Computed values

[r2SCAN+U] sodium iron rhodium oxide Na2FeRhO4 (space group P2/m, #10): calculated bandgap = 1.16 eV
[B3LYP] double perovskite Ba2LuRuO6: calculated bandgap = 2.22 eV
[r2SCAN+SOC] In6PSb5 (space group C222, #21), strained +4.5% in shear between [100] and [010]: calculated bandgap = 0.00 eV
[HSE06] KIrCl2F4 (space group P42/mcm, #132): calculated bandgap = 1.54 eV
[HSEsol] WAg2Cu intermetallic (space group I4/mmm, #139): calculated bandgap = 0.00 eV
[HSE06] Li3NbS3Te (space group R3m, #160), +2% (0001) biaxial strain, out-of-plane dimension fixed: calculated bandgap = 3.12 eV
[r2SCAN+rVV10] PtPBr2 (space group Cm, #8): calculated bandgap = 0.00 eV
[HSE06] Ca3Ge2N2 (space group P21/m, #11): calculated bandgap = 0.00 eV
[HSE06] Cs2LiRuH6 (space group P-3m1): calculated bandgap = 2.40 eV
[HSE06] Y6ZnSi2S14 (space group P3, #143): calculated bandgap = 3.10 eV
[r2SCAN] silver tungsten oxide Ag2WO4 (space group Pnnm, #58): calculated bandgap = 1.87 eV; vs experiment: Ag2WO4 (β): optical gap 2.93 eV (powder, UV-vis diffuse reflectance)
[r2SCAN+rVV10] BaPdSb (space group I41md): calculated bandgap = 0.00 eV